{"compound": "chalcopyrite BeGeN2", "method": "r2SCAN meta-GGA", "centre wavenumber of the strongest Raman band [1/cm]": 670, "percentage contribution of the strongest mode to the total integrated Raman intensity": 76, "scattering efficiency of the strongest Raman line [×10⁻⁹ per cm per sr]": 510, "summed Raman efficiency ΣS_i (all peaks) [×10⁻⁹ per cm per sr]": 680, "isotropic average of the electronic dielectric tensor": 4.93}